Task: estimate the PBEsol result for PbSrS₂ [R-3m].
Answer: unit cell volume (hexagonal axes) 316.4 Å³, number of atoms in the cell 12 and volume per atom 26.37 Å³

Q: What does r2SCAN give for RhRuZrAg [F-43m]?
A: The unit-cell volume (Z = 4) is 260.0 Å³.

Q: What does r²SCAN+rVV10 give for BaSe₃ (barium triselenide) [P-42₁m]?
A: The unit cell volume (8 atoms) is 225.4 Å³ and the volume per atom is 28.17 Å³.

Task: estimate the r2SCAN result for GaTi₂ [P6₃/mmc].
Answer: unit cell volume 96.72 Å³ and number of atoms in the cell 6

Q: What does r2SCAN give for Ti₄CrS₈ [C2/m]?
A: The unit cell volume is 469.3 Å³ and the number of atoms in the cell is 26.

Q: What does SG4 give for TiAuAl [Cmcm]?
A: The conventional cell volume (12 atoms) is 191.1 Å³.

Q: What does PBEsol give for AlInN₂ [I-42d]?
A: The cell volume V is 203.3 Å³ and the number of formula units Z is 4.

Task: estimate the MACE-MPA-0+D3(BJ) (machine-learned potential) result for Zn₃CdO₄ [R3m].
Answer: cell volume V (hexagonal axes) 315.6 Å³ and number of formula units Z 3

Q: What does PBE give for Ga₂PN [P-4m2]?
A: The conventional cell volume is 126.8 Å³, the number of formula units Z is 2 and the volume per atom is 15.85 Å³.

Task: estimate the EAM (force field) result for Pt4Cu5 [I4/mmm].
Answer: unit-cell volume 226.3 Å³ and number of atoms in the cell 18

Q: What does rVV10 give for Ge₂SbGaTe₄Se [P3m1]?
A: The cell volume V (Z = 1) is 260.0 Å³ and the volume per atom is 28.89 Å³.

Q: What does r2SCAN give for GaPdLi [Pnma]?
A: The unit cell volume is 168.2 Å³ and the number of atoms in the cell is 12.